crystal; symmetry; method; result
HgCaBaCl6; P-31c; r²SCAN+rVV10; ΔH_f -2.16 eV per atom
Ir2NiFe; I4/mmm; r2SCAN; "absorptive part of the interband relative permittivity at 3 eV 16; absorptive part of the interband relative permittivity at 5 eV 7.1"